| crystal | symmetry | system | functional | lowest optical phonon at the zone centre (negative if imaginary) [cm⁻¹] | mean lattice thermal conductivity at 300 K [W/(m K)] | lattice thermal conductivity across the c axis at 300 K [W/(m K)] | lattice thermal conductivity along the c axis at 300 K [W/(m K)] | mean lattice thermal conductivity at 300 K with a single isotope of each element [W/(m K)] |
|---|---|---|---|---|---|---|---|---|
| K2S | Fm-3m | +2% uniaxial strain along [111] | GGA-PBEsol | 124.9 | 3.305 | 3.371 | 3.174 | 3.326 |